We ran r2SCAN with HSE06 band edges on a native O interstitial in Li7TaO6 in R3 and found that its 300 K emission peak width (FWHM) for capture of a VBM hole by the -1 charge state is 0.84 eV. When O substituting for F in CaSn2F6 in P-1 (lattice site 2i, frac. coords [0.41, 0.94, 0.11]) is calculated with r2SCAN+rVV10 with HSE06 band edges, the PL band width W(300 K) for electron capture by the 0 state is 0.69 eV. When a Sr vacancy defect in SrSnO3 in Cmcm is calculated with r2SCAN with HSE06 band edges (remark: further charges may be stable), the PL band width W(300 K) for electron capture by the -1 state is 0.64 eV. When an O vacancy defect in X2-Y2SiO5 in C2/c (crystallographic site 8f, atomic coordinates (0.09, 0.5, 0.14)) is calculated with r2SCAN with HSE06 band edges (remark: further charges may be stable), the PL band width W(300 K) for electron capture by the +1 state is 0.76 eV. When P substituting for Si in Cu2CdSiTeSe3 in Cm is calculated with r2SCAN with HSE06 band edges, the 300 K emission peak width (FWHM) for capture of a VBM hole by the 0 charge state is 0.24 eV. When N substituting for S in chalcopyrite AgGaS2 is calculated with HSE06, the PL band width W(300 K) for electron capture by the 0 state is 0.32 eV. When a S vacancy defect in SrCa5S6 in C2/m (Wyckoff 8j, x = 0.24, y = 0.33, z = 0.75) is calculated with r2SCAN with HSE06 band edges (remark: further charges may be stable), the 300 K emission peak width (FWHM) for capture of a VBM hole by the +1 charge state is 0.51 eV. When a Ga antisite on the As site in GaAs is calculated with r2SCAN with HSE06 band edges (remark: further charges may be stable), the PL band width W(300 K) for electron capture by the 0 state is 0.20 eV. We ran r2SCAN with HSE06 band edges on a P vacancy defect in Li4SrP2 in R-3m (remark: further charges may be stable) and found that its PL band width W(300 K) for electron capture by the +2 state is 0.35 eV. When F vacancy in Ba2TiOF6 in Cc (site 4a at 0.32 0.46 0.05) is calculated with r2SCAN with HSE06 band edges (remark: further charges may be stable; Its formation energy is below zero at every Fermi level, so either the crystal takes up this defect in bulk, or a competing phase that would limit it isn't listed), the 300 K emission peak width (FWHM) for capture of a VBM hole by the 0 charge state is 0.76 eV. We ran r2SCAN with HSE06 band edges on Cd on Na's site in Na6CdCl8 in Fm-3m and found that its 300 K emission peak width (FWHM) for capture of a VBM hole by the 0 charge state is 0.69 eV. When Fe substituting for Sr in Sr6SeS5 in C2/m (Wyckoff 8j, x = 0.25, y = 0.33, z = 0.75) is calculated with r2SCAN+rVV10 with HSE06 band edges, the PL band width W(300 K) for electron capture by the +1 state is 0.44 eV. When interstitial O in Rb4ThMo4O16 in C2/c is calculated with r2SCAN with HSE06 band edges (remark: further charges may be stable), the 300 K emission peak width (FWHM) for capture of a VBM hole by the -2 charge state is 0.69 eV. When a S vacancy defect in Hf2N2S in Immm is calculated with r2SCAN with HSE06 band edges, the 300 K emission peak width (FWHM) for capture of a VBM hole by the 0 charge state is 0.40 eV. When a Ti vacancy defect in SrMg3TiN4 in I41/a is calculated with r2SCAN with HSE06 band edges, the 300 K emission peak width (FWHM) for capture of a VBM hole by the -2 charge state is 0.46 eV. When Ru on Zn's site in zinc-blende ZnSe in F-43m is calculated with HSE06, the PL band width W(300 K) for electron capture by the +1 state is 0.33 eV.